Simulation summary

| crystal | symmetry | functional | exfoliation energy by the RPA [meV/Å²] |
|---|---|---|---|
| H3 I1 N1 Na1 | P2₁/m | the RPA on parting layers (on PBEsol's orbitals, with r2SCAN+rVV10's spacing and relaxation) | 8.1 |